Q: What does HSE06 give for the Mg 2p3/2 core level of orthorhombic Cd2MgSe2S in Cmc21?
A: The binding energy from the valence band top is 48.90 eV.

Task: estimate the r2SCAN+rVV10 result for 4H-tin diselenide in P63mc (at 600 K).
Answer: lattice thermal conductivity 3.4 W/(m K), isotopically pure lattice thermal conductivity 3.5 W/(m K), lattice thermal conductivity in 100 nm grains 2.6 W/(m K), lattice thermal diffusivity 2.2 mm²/s, isochoric heat capacity 1.56 MJ/(m³ K) and heat capacity weighted anharmonic linewidth percent of frequency 3.3

Q: What does r²SCAN give for tetragonal Ni4Ti3As4 in I-42m?
A: The gap slope with pressure is 0.7 meV/GPa, the calculated gap slope with log volume is -0.10 eV, the calculated least direct gap slope with log volume is -0.23 eV and the hydrostatic bulk modulus is 143 GPa.

Q: What does r²SCAN give for rhombohedral Ga3Ni8Mn4Ge in R-3m?
A: The states at the Fermi level per eV per atom of its element (Mn 3d) is 0.30, the states at the Fermi level per eV per atom of its element (Ni 3d) is 0.81, the states at the Fermi level per eV per atom of its element (Ga 4s) is 0.052, the states at the Fermi level per eV per atom of its element (Ga 4p) is 0.39, the states at the Fermi level per eV per atom of its element (Ge 4s) is 0.064 and the states at the Fermi level per eV per atom of its element (Ge 4p) is 0.34.